Computed values

1. Zr$_{2}$CoPTe (No. 194): DFT (r2SCAN) states at the Fermi level 0.36 per eV per atom
2. MnGaSe$_{3}$ (No. 62): DFT (r2SCAN) field gradient Vzz (Mn) 0.87 ×10²¹ V/m², field gradient's asymmetry (Mn) 0.40, quadrupole coupling size (Mn) 6.96 MHz, highest NQR line (Mn) 2.03 MHz, field gradient Vzz (Ga) -0.91 ×10²¹ V/m², field gradient's asymmetry (Ga) 0.46
3. Ca$_{4}$SbAsO (No. 107), at 300 K: DFT (r2SCAN) median free path (heat carriers) 32 nm, median speed (heat carriers) 2.9 km/s, median lifetime (heat carriers) 10 ps
4. CaLaY$_{2}$S$_{4}$ (No. 10): DFT (r2SCAN) states at the Fermi level 0.41 per eV per atom
5. SnGe$_{2}$Si (No. 122), p-type conduction: r2SCAN with spin–orbit coupling (remark: The undoped crystal's own electrons and holes change the coefficient by 10 μV/K or more up to 10¹⁸ per cm³ at 600 K and up to 10¹⁹ at 900 K, and the second set's often at heavier doping and lower temperature too. Those values, of which some even have their sign reversed, hang on the gap, and on giving electrons and holes the same relaxation time. r2SCAN usually makes a gap too narrow. HSE06 gives these bands a gap of 0.92 eV) highest power factor over relaxation time (300 K) 7.3 ×10¹⁰ W/(m K² s), highest power factor over relaxation time (600 K) 27 ×10¹⁰ W/(m K² s), highest power factor over relaxation time (900 K) 55 ×10¹⁰ W/(m K² s)
6. VC$_{2}$ (No. 191), on the lattice of VB2: GW (G0W0 from PBEsol) calculated band gap 0.00 eV
7. CaY$_{2}$Au$_{4}$In (No. 166): DFT (r2SCAN) reflectance (450 nm) 51 %, reflectance (550 nm) 59 %, reflectance (633 nm) 62 %, reflectance (650 nm) 63 %
8. In2SbSe (P4/mmm): DFT (r2SCAN) lattice constant a 4.232 Å, lattice constant c 5.921 Å, density 6.739 g/cm³, mean distance to the nearest neighbour 2.960 Å
9. CoBO$_{3}$ (No. 2): r2SCAN+U mean spins with what they induce (Co) 4 μB
10. Bi$_{2}$CN$_{2}$O$_{2}$ (No. 164), -2.4% biaxial strain in the (10-10) plane: DFT-PBEsol volume 15.1 Å³/atom
11. Zr$_{6}$O$_{6}$N$_{2}$Se$_{2}$S (No. 164): r2SCAN+rVV10 energy of formation -2.83 eV/atom
12. InAl$_{4}$P$_{4}$As (No. 160): PET-MAD-S 1.6+D3(BJ) (machine-learned potential) volume 21.7 Å³/atom
13. Zr$_{2}$S (No. 58): DFT (r2SCAN) width of the hyperbolic range of photon energy 0.00 eV, chroma C* 3, lightness L* 78, redness a* 0.00, yellowness b* 3, least plasma energy over polarisations 1.59 eV
14. Rb$_{2}$SnO$_{3}$ (No. 63): DFT (r2SCAN) electron mass (along c) 0.35 m_e, electron mass (along a) 0.44 m_e, electron mass (along b) 0.48 m_e
15. BScN$_{2}$ (No. 164): rev-vdW-DF2 lowest optical phonon at the zone centre (negative if imaginary) -333.0 cm⁻¹
16. Ta$_{7}$Co$_{8}$AlGe$_{8}$ (No. 216): DFT (r2SCAN) net moment 0.07 μB/atom